{"compound": "tetragonal intermetallic Ti₄CrMoPt₂", "space_group": "P4/mmm, #123", "method": "PET-OMat-S (machine-learned potential)", "remark": "without LO-TO splitting", "highest-frequency Γ mode without LO–TO splitting [1/cm]": 305}